DFT results

At the DFT (PBEsol) level, tetragonal In2SbAs in I-42d shows a volume of the conventional unit cell (16 atoms) of 497.9 Å³.

At the DFT (r2SCAN) level, monoclinic K2SnMg2Te4 in C2/m shows a volume of the conventional unit cell (Z = 2) of 630.7 Å³.